formula  space group  case  functional  E_vac − E_VBM [eV]
BaCeN2  P63/mmc  (11-20) surface, 5.5 Å film  HSE  2.1